First-principles data

B in Pnnm | DFT (r2SCAN) | C44: 245 GPa | C55: 236 GPa | C66: 269 GPa